DFT results

At the PBE level, WSi (#187) shows an atomic volume of 15.0 Å³/atom.